Computed values

r2SCAN predicts that KLa12Sn2VO24 (R3) has a volume of 17.4 Å³/atom. r²SCAN with HSE06 band edges predicts that Ca vacancy in Ca3Al2P4 (C2/c) (site 8f at 0.12 0.37 0.97) has a transition level above valence band (-1/-2) of 0.16 eV and a transition level below conduction band (-1/-2) of 1.77 eV. r2SCAN gives LaCe2YO6 (P3m1) a density of 6.53 g/cm³, an energy above competing phases of 46 meV/atom and a cohesive energy of 6.97 eV/atom. r2SCAN predicts that BaCu4Al2 (I4/mcm) has a nearest neighbours (Cu–Cu) of 2.43 Å, a nearest neighbours (Cu–Al) of 2.55 Å and a nearest neighbours (Ba–Cu) of 3.17 Å. r²SCAN+rVV10 and r²SCAN gives BaAsS3 (P21/c) an electron Frohlich coupling of 3.70, an electron polaron binding of 89 meV, a hole Frohlich coupling of 3.13, a hole polaron binding of 75 meV, a hole polaron mass of 4.0 m_e and a mean longitudinal polar phonon of 23 meV. r²SCAN+rVV10 predicts that AlSnTaO6 (P21) has a formation energy of -2.81 eV/atom. r2SCAN gives Cu2ZrTe3 (C2/m) a density of states within about 0.4 eV of the Fermi level of 0.102 states/eV per atom. r2SCAN gives BaErAgS3 (C2/m) (remark: 4f levels left out) an energy above hull of 11 meV/atom and a density of 5.76 g/cm³. r²SCAN+rVV10 shifted to the HSE06 gap predicts that RbSb4F13 (I4/m) has a refractive index at 589 nm (across c) of 1.68 and a refractive index at 589 nm (along c) of 1.70. r2SCAN gives La2NiPd4Ga3 (P-4m2) a states at the Fermi level per eV per atom of its element (La 5d) of 0.77, a states at the Fermi level per eV per atom of its element (La 4f) of 0.096, a states at the Fermi level per eV per atom of its element (Ni 3d) of 0.89, a states at the Fermi level per eV per atom of its element (Pd 4d) of 0.33, a states at the Fermi level per eV per atom of its element (Ga 4s) of 0.069 and a states at the Fermi level per eV per atom of its element (Ga 4p) of 0.66. r2SCAN predicts that Mg on Ga's site next to a vacancy of As in zinc-blende GaAs (F-43m) has a metastable transition level above valence band (+2/+1) of 0.06 eV and a metastable transition level above valence band (+1/0) of -0.19 eV. r2SCAN gives Mg3Pd2PtIn3 (P-62m) a quadrupole coupling size (In) of 94.3 MHz and a highest NQR line (In) of 15.4 MHz. HSE06 predicts that RbLuO2 (R-3m) has a magnetic moment of 0.00 μB/atom. PBEsol gives a (0001) film of Ti4Al3 (about 11 Å thick, with Ga for the outermost Al) a density of states within about 0.2 eV of the Fermi level of 0.942 states/eV per atom, a spin polarisation near the Fermi level of 5.68 % and a largest spin moment on one atom of 0.217 μB. PET-OMAD-S (machine-learned potential) predicts that Sn2HfZrS6 (Pmc21) has a bulk modulus of 28 GPa. PBEsol predicts that Si3Ge2Sn (I-4m2) (ε_[001] = +2.4%, uniaxial) has an energy relative to the unstrained cell of 3.788 meV/atom and a uniaxial stress, positive in tension of 2.293 GPa.